* NaAlTa(PO$_{4}$)$_{3}$ (R3c): r2SCAN unit cell volume (hexagonal axes, Z = 6) 1364 Å³
* BaCa$_{2}$Ag$_{2}$Ga$_{2}$ (R-3m): vdW-DF (remark: doubtful: it relaxed to a cell whose proportions differ from the given one's by over 8%) volume of the unit cell (hexagonal axes) 630.1 Å³, number of formula units Z 3
* U$_{2}$Co$_{3}$Si (P6$_{3}$/mmc): r2SCAN cell volume (12 atoms) 168.8 Å³, volume per atom 14.07 Å³
* ordered Si$_{0.25}$Ge$_{0.75}$ (R3m): r2SCAN cell volume (hexagonal axes) 529.4 Å³, number of atoms in the cell 24